Simulation summary

| Compound | Space group | Method | Result |
|---|---|---|---|
| PtMgSi | Pnma, No. 62 | r2SCAN meta-GGA | α_sol (flat surface) 42 %; plasmonic quality factor −ε1/ε2 at 532 nm 0.34; R at 532 nm 53 %; daylight transmittance at a film thickness of 10 nm 33 %; polarised reflectance contrast ΔR at 532 nm 9 points |
| ZrSc2S4 | C2/m, No. 12 | r2SCAN meta-GGA | α_sol (flat surface) 57 %; plasmonic quality factor −ε1/ε2 at 633 nm 0.00; R at 633 nm 20 %; daylight transmittance at a film thickness of 10 nm 80 %; polarised reflectance contrast ΔR at 633 nm 34 points; mean imaginary relative permittivity ε″ due to interband transitions in the 800–2500 nm range 5.9 |